Computed values

Task: estimate the r²SCAN+U and HSE06 result for SnVO4 (I4_1md, No. 109).
Answer: largest ωLO among the polar modes 810 cm^-1

Task: estimate the r²SCAN and r²SCAN+rVV10 result for ZnGaAlTeSe3 (P1, No. 1).
Answer: largest ωLO among the polar modes 378 cm^-1

Q: What does r²SCAN give for LiScSi2O6 (C2/c, No. 15)?
A: The largest ωLO among the polar modes is 1166 cm^-1.

Task: estimate the r²SCAN and r²SCAN+rVV10 result for RbTbCdTe3 (Cmcm, No. 63).
Answer: largest ωLO among the polar modes 173 cm^-1

Q: What does r²SCAN and r²SCAN+rVV10 give for Mg(AsF6)2 (P-1)?
A: The largest ωLO among the polar modes is 794 cm^-1.

Q: What does r²SCAN give for Y2RhSbO7 (Imma, No. 74)?
A: The largest ωLO among the polar modes is 770 cm^-1.

Q: What does r²SCAN give for PtBe5 (F-43m, No. 216)?
A: The largest ωLO among the polar modes is 753 cm^-1.

Q: What does r²SCAN give for Al(OH)3 (P2_12_12_1, No. 19)?
A: The largest ωLO among the polar modes is 3614 cm^-1.

Q: What does r²SCAN and r²SCAN+rVV10 give for C3H8CaNO7P (P21)?
A: The largest ωLO among the polar modes is 3522 cm^-1.

Task: estimate the r²SCAN result for NaZnMoO4(OH) (Pnma, No. 62).
Answer: largest ωLO among the polar modes 3537 cm^-1

Q: What does r²SCAN give for ScVO4 (P2/c, No. 13)?
A: The largest ωLO among the polar modes is 913 cm^-1.

Task: estimate the r²SCAN and r²SCAN+rVV10 result for BaTeS3 (Pna21).
Answer: largest ωLO among the polar modes 371 cm^-1

Q: What does r²SCAN give for YAuO2 (R-3m, No. 166)?
A: The largest ωLO among the polar modes is 673 cm^-1.

Task: estimate the r²SCAN+U and HSE06 result for NaTl2MoF6 (Fm-3m, No. 225).
Answer: largest ωLO among the polar modes 520 cm^-1

Q: What does r²SCAN and r²SCAN+rVV10 give for Ba2ZnAsN (P21/m)?
A: The largest ωLO among the polar modes is 604 cm^-1.

Task: estimate the r²SCAN result for BiGaO2S (P4mm, No. 99).
Answer: largest ωLO among the polar modes 524 cm^-1